DFT results

We ran r2SCAN on rhombohedral ordered Sr0.25Ca0.75Mg2 (R3m) and found that its elastic constant (C11) is 61.9 GPa, its elastic constant (C12) is 16.6 GPa, its elastic constant (C13) is 12.5 GPa, its elastic constant (C33) is 65.6 GPa, its elastic constant (C44) is 18.3 GPa and its elastic constant (C14) is -5.5 GPa.
When MgTl2O2 (R-3m) is calculated with rev-vdW-DF2, the hole mass (harmonic mean over directions) is 0.664 m_e, the shear modulus (Hill average) is 20.33 GPa, the Young's modulus (Hill average) is 52.61 GPa, the elastic constant C11 is 122.3 GPa and the elastic constant C12 is 44.04 GPa.
When GaAs(111)B covered by cubic CdS(111)A, lattice match 3 is calculated with r2SCAN+rVV10 with dielectric-dependent hybrid r2SCAN band edges (remark: not checked against measurements), the valence offset (film less substrate) is -2.03 eV and the conduction offset (film less substrate) is -0.78 eV.
We ran r2SCAN with HSE06 band edges on Sm on In's site in InF3 (R-3c) (in the growth that favours it most) and found that its formation energy with Fermi level at valence band top (charge +1) is -1.17 eV and its formation energy with Fermi level at valence band top (charge 0) is 0.82 eV.
When orthorhombic intermetallic La3Rh4Zn4 (Immm) is calculated with r2SCAN, the electrons per atom (filled shells, Zn 3d) is 10 and the band centre from the Fermi level (filled shells, Zn 3d) is -7.24 eV.
When the (0 0 1) surface plane of triclinic BaCuO2(O2) (P-1) (terminated by O over BaO, from the bulk band edges) is calculated with HSE06, the surface ionization energy is 5.7 eV.
We ran r2SCAN on hexagonal intermetallic TiRhGa (P63/mmc) and found that its plasma frequency is 3.77 eV, its rms Fermi velocity is 4.95 ×10⁵ m/s, its resistivity times mean free path is 18.2 ×10⁻¹⁶ Ω m², its lowest plasma frequency is 3.05 eV, its highest plasma frequency is 4.08 eV and its resistivity times mean free path along best axis is 15.3 ×10⁻¹⁶ Ω m².
When rhombohedral niobium indium carbide (R3m) is calculated with r2SCAN, the field gradient Vzz (In) is -20.5 ×10²¹ V/m², the field gradient's asymmetry (In) is 0.00, the quadrupole coupling size (In) is 383 MHz, the highest NQR line (In) is 63.9 MHz, the field gradient Vzz (C) is 0.16 ×10²¹ V/m² and the field gradient's asymmetry (C) is 0.00.
When rhombohedral rubidium thallium selenide (RbTlSe) (R3m) is calculated with HSE06 (remark: without LO-TO splitting), the top optical phonon is 125 cm⁻¹.
We ran HSE06 on orthorhombic Nb3CON (Imm2) and found that its energy of formation is -1.3 eV per atom.
When Y2VIr3 (R-3m) is calculated with PET-OMat-S (machine-learned potential), the lowest optical phonon at the zone centre (negative if imaginary) is 77.45 cm⁻¹.
We ran WC on the (100) surface of LaCoSi3 (I4mm) (8.3 Å film) and found that its work function is 3.7 eV.
When CaCu5 (R32) is calculated with r2SCAN, the energy of formation is 0.1 eV per atom.
When TlCu2InCl6 (R-3) (at 1 GPa) is calculated with HSE06, the change in volume is -5.330 %.
When free holes in monoclinic Ba2ZnSi2O7 (C2/c) is calculated with r2SCAN+SOC, the Seebeck coefficient at 900 K (doping 1e+18 per cm³) is 794 μV/K, the Seebeck coefficient at 900 K (doping 1e+19 per cm³) is 596 μV/K, the Seebeck coefficient at 900 K (doping 1e+20 per cm³) is 398 μV/K and the Seebeck coefficient at 900 K (doping 1e+21 per cm³) is 200 μV/K.
When the (0 0 1) surface plane of tetragonal tantalum molybdenum nitride (TaMoN) (P4/nmm) (terminated by N over Ta) is calculated with r2SCAN, the surface energy is 1.4 J/m².
When tetragonal La2Ag2O2TeSe (P4mm) is calculated with r2SCAN+SOC, the undoped Seebeck coefficient (a, 900 K) is -101 μV/K and the undoped Seebeck coefficient (c, 900 K) is -752 μV/K.
We ran HSE06 on a Ni interstitial defect in molybdenite (molybdenum disulphide) (P63/mmc) (remark: further charges may be stable) and found that its emission width at 300 K (electron capture at charge +1) is 0.23 eV.
When a substitutionally disordered alloy of CuAl0.1Sc0.9O2 (P63/mmc) is calculated with HSE06, the theoretical band gap with spin-orbit coupling is 3.63 eV, the theoretical least direct gap is 3.85 eV and the theoretical gap bowing is 0.73 eV.
When C on P's site in CdGaPS (R3m) is calculated with DD-RSH-CAM, the transition level above valence band (0/-1) is 0.06 eV and the transition level below conduction band (0/-1) is 2.31 eV.
When Li7Cu6O12 (P-1) is calculated with r2SCAN, the magnetisation is 0.046 T and the spin polarisation at Fermi level is 96 %.
In the lab, Al2O3 (R-3c) shows an electronic permittivity of 3.1 (single crystal, 300 K). When α-aluminum oxide is calculated with r2SCAN+D3, the electronic permittivity is 3.05.
We ran r2SCAN on tetragonal intermetallic LaGdIn6 (P4/mmm) and found that its nearest neighbours (Gd–In) is 3.28 Å, its nearest neighbours (In–In) is 3.28 Å and its nearest neighbours (La–In) is 3.33 Å.
When NiSi3P4(100) covered by WO3(001) is calculated with r2SCAN+rVV10 with HSE06 band edges, the valence offset (film less substrate) is -2.07 eV and the conduction offset (film less substrate) is -1.32 eV.
We ran r2SCAN on Sb-121 Mossbauer data on rhombohedral Zr2GeSb (R-3m) and found that its isomer shift against InSb (Sb) is 1.49 mm/s, its quadrupole coupling (Sb) is 1.01 mm/s, its field gradient Vzz (Sb) is -2.31 ×10²¹ V/m² and its field gradient's asymmetry (Sb) is 0.00.
We ran r2SCAN on tetragonal lanthanum aluminum germanide (I41md) and found that its mean Bader basin volume (La) is 23.9 Å³, its mean Bader basin volume (Al) is 14.7 Å³ and its mean Bader basin volume (Ge) is 32.0 Å³.
When orthorhombic gallium titanium selenide (GaTiSe3) (Pnma) is calculated with r2SCAN+rVV10, the elastic constant (C44) is 14.4 GPa, the elastic constant (C55) is 21.1 GPa and the elastic constant (C66) is 16.6 GPa.
When rhombohedral CGT (R-3) is calculated with r2SCAN+rVV10 shifted to the HSE06 gap, the refractive index at 589 nm (across c) is 4.44 and the refractive index at 589 nm (along c) is 3.59.
We ran r2SCAN on trigonal zinc iridium fluoride (ZnIrF6) (P-31c) and found that its bulk over shear modulus is 3.27, its longitudinal sound speed is 3.32 km/s, its transverse sound speed is 1.55 km/s, its mean sound speed is 1.74 km/s, its Debye temperature is 225 K and its minimum lattice thermal conductivity is 0.67 W/(m K).
When substitutional Ce on the In site in cubic ordered InAs0.75P0.25 (P-43m) (in the growth regime where the defect forms most readily) is calculated with r2SCAN+rVV10 with HSE06 band edges, the formation energy with Fermi level at valence band top (charge +1) is 2.20 eV and the formation energy with Fermi level at valence band top (charge 0) is 2.11 eV.
When Li on Hg's site in CuHg2InS4 (Pmn21) is calculated with r2SCAN with HSE06 band edges, the transition level above valence band (0/-1) is 0.03 eV and the transition level below conduction band (0/-1) is 0.69 eV.
We ran HSE06+BSE on rhombohedral MgGa2GeO6 (R3) (in the unit cell of MgGa2SnO6) and found that its median energy of the optical transitions is 8.752 eV.